First-principles data

With DFT (r2SCAN), we obtain for monoclinic LaScGe<sub>2</sub>O<sub>7</sub> (space group No. 5) a hydrostatic bulk modulus of 115 GPa.

With r2SCAN+U, we obtain for orthorhombic TaV<sub>2</sub>O<sub>6</sub> (space group No. 38) (remark: without LO-TO splitting) a top optical phonon of 825 cm-1.

Calculations on ScCuGa2 (space group Pnma) with DFT (r2SCAN) yield a theoretical band gap of 0.00 eV.

Calculations on a Na dopant on a Ge site in zinc-blende GeSi with r2SCAN with HSE06 band edges (remark: further charges may be stable) yield a zero phonon line (hole capture at charge -2) of 0.73 eV and a mean phonon energy (hole capture at charge -2) of 25 meV.

With r2SCAN+rVV10, we obtain for triclinic AuGaBrCl<sub>3</sub> (space group No. 1) an electron mass (along [1−10]) of 0.28 m_e, an electron mass (at 8° from the normal to the ab plane) of 0.68 m_e and an electron mass (at 13° from [110]) of 0.83 m_e.

Calculations on rhombohedral Ba<sub>2</sub>Pd<sub>6</sub>AlP (space group No. 166) with DFT (r2SCAN) yield a sunlight absorbed by an opaque piece of 48 %, a daylight through a 10 nm film of 28 %, a width of hyperbolic range of 0.00 eV and a mean interband ε2 from 800 to 2500 nm of 30.

Calculations on NiRh3Pt12 (space group P4/mmm) with r2SCAN+SOC yield a spin magnetisation of 0.35 T.

Calculations on Co2NiZn (space group P4mm) with DFT (r2SCAN) yield an interband ε2 (0.5 eV) of 94, an interband ε2 (0.75 eV) of 86, an interband ε2 (1 eV) of 68, an interband ε2 (1.25 eV) of 53, an interband ε2 (1.5 eV) of 34 and an interband ε2 (2 eV) of 20.